Calculated properties

| Compound | Symmetry | Theory | Result |
|---|---|---|---|
| barium palladium thorium oxide Ba$_3$Pd$_2$ThO$_9$ | P$\bar{3}$m1 | r2SCAN shifted to the HSE06 gap | refractive index at 589 nm (across c) 3.05; refractive index at 589 nm (along c) 3.16 |
| V3TaN | Pm-3m | SG4 | formation energy -0.5 eV per atom |